Simulation summary

[r²SCAN+rVV10 with HSE06 band edges] Cu2SiTe3 (Cc), Tb on Cu's site, site 4a at 0 0.09 0 (remark: further charges may be stable; 4f levels left out): E(0/2+) - E_VBM = 0.26 eV, E_CBM - E(0/2+) = 0.61 eV
[DFT (r2SCAN)] CoMn₃TaSc (P2₁3): formation energy from the elements = -0.1 eV per atom
[r²SCAN+U] Ni₂MgO₃ (Immm), temp. 600 K: grain-interior phonon thermal conductivity parallel to a at 100 nm grain size = 9.3 W/m·K, κL along b in a single 100 nm grain = 7.8 W/m·K, grain-interior phonon thermal conductivity parallel to c at 100 nm grain size = 6.8 W/m·K
[DFT (r2SCAN)] B19 PtTi (Pmma), (001) surface, outermost layer Ti, subsurface Pt: surface formation energy = 1.9 J m⁻²
[DFT (r2SCAN)] MgSc₂C (R3̄m): lightness in the CIE L*a*b* color space = 77, color coordinate a* = -5, CIELAB b* = 0.00, colour coordinate C* (CIELAB) = 5
[DFT (r2SCAN)] Bi₂Ti₈Sb (C2/m): formation energy from the elements = -0.2 eV per atom
[r²SCAN+rVV10] GaCO₃F (P6₃/m): total magnetic moment per atom = 0.0 μ_B/atom
[DFT (r2SCAN)] NbZnLaBaO₆ (P1), temp. 300 K: lattice thermal conductivity = 2.0 W/m·K, lattice thermal conductivity without isotope scattering = 2.0 W/m·K, lattice thermal conductivity including grain-boundary scattering (100 nm grains) = 1.6 W/m·K, thermal diffusivity of the lattice = 0.77 mm²/s, volumetric heat capacity at constant volume = 2.58 MJ/(m³ K), anharmonic linewidth/frequency (heat-capacity-weighted, %) = 5.4